triclinic BiO5PV in P-1, triclinic by r²SCAN+U → formation energy -2.19 eV/atom
cubic Ac2N6NpU in Fm-3m, cubic by r²SCAN → formation energy -1.56 eV/atom
rhombohedral AlPSeZn in R3m, rhombohedral by LDA (remark: doubtful: it includes the strain energy of another functional's geometry) → formation energy -0.63 eV/atom
hexagonal B15CuZr8 in P-6m2, hexagonal, nonmagnetic calculation by r²SCAN → formation energy -0.94 eV/atom
trigonal Al2O9Sr3W in P-3m1, trigonal by r²SCAN → formation energy -3.14 eV/atom
trigonal Bi2La3S in P-3m1, trigonal by r²SCAN+rVV10 → formation energy -1.64 eV/atom
rhombohedral barium hexafluoroplumbate (BaPbF6) in R-3, rhombohedral by HSE06 (remark: doubtful: it includes the strain energy of another functional's geometry) → formation energy -2.80 eV/atom
tetragonal Al2GeS in I-42d, tetragonal by r²SCAN → formation energy -0.51 eV/atom
Sc6FeCoAg4 in Amm2 by SevenNet-0 (machine-learned potential) → formation energy -0.30 eV/atom
monoclinic Ba4MgO16Sn11 in Pm, monoclinic by r²SCANh → formation energy -1.89 eV/atom
hexagonal Ba3Pd2 in P63/mmc, hexagonal by r²SCAN → formation energy -0.47 eV/atom
orthorhombic AuLa in Pnma, orthorhombic by r²SCAN → formation energy -0.89 eV/atom
Ti4SnS7Se3 in P3m1 by rev-vdW-DF2 → formation energy -1.17 eV/atom
BaAg2Ga5 in Immm by r²SCAN → formation energy -0.22 eV/atom
monoclinic Au8Mg3 in C2/m, monoclinic by optB86b-vdW (remark: doubtful: it includes the strain energy of another functional's geometry) → formation energy -0.43 eV/atom
rhombohedral Cd3Se2SnTe2 in R3m, rhombohedral by HSE06 (remark: doubtful: it includes the strain energy of another functional's geometry) → formation energy -0.45 eV/atom